Calculated properties

1. orthorhombic CSc in Pnma, #62: r2SCAN majority-minus-minority spin polarisation of the current 0.00 %, ωp,min over all directions 1.43 eV, largest plasma energy ħω_p along any direction 2.29 eV, resistivity × mean free path (ρλ) 38.6 10⁻¹⁶ Ω m², ρ × λ (best axis) 26.2 10⁻¹⁶ Ω m², highest ρλ among the transport axes 58.4 10⁻¹⁶ Ω m²
2. orthorhombic Cu6Mg2Si3 in Ibam, #72: r2SCAN majority-minus-minority spin polarisation of the current 0.00 %, ωp,min over all directions 3.68 eV, largest plasma energy ħω_p along any direction 3.95 eV, resistivity × mean free path (ρλ) 19.7 10⁻¹⁶ Ω m², ρ × λ (best axis) 19.2 10⁻¹⁶ Ω m², highest ρλ among the transport axes 20.2 10⁻¹⁶ Ω m²
3. pašavaite (Pb2Pd3Te2): r2SCAN+rVV10 majority-minus-minority spin polarisation of the current 0.00 %, root mean square Fermi velocity 6.23 10⁵ m/s, ωp,min over all directions 2.78 eV, resistivity × mean free path (ρλ) 33.2 10⁻¹⁶ Ω m², ρ × λ (best axis) 28.6 10⁻¹⁶ Ω m², highest ρλ among the transport axes 45.3 10⁻¹⁶ Ω m²
4. hexagonal AuBe2 in P6_3/mmc, #194: r2SCAN majority-minus-minority spin polarisation of the current 0.00 %, ωp,min over all directions 3.42 eV, largest plasma energy ħω_p along any direction 3.71 eV, resistivity × mean free path (ρλ) 25.1 10⁻¹⁶ Ω m², ρ × λ (best axis) 22.2 10⁻¹⁶ Ω m², highest ρλ among the transport axes 26.8 10⁻¹⁶ Ω m²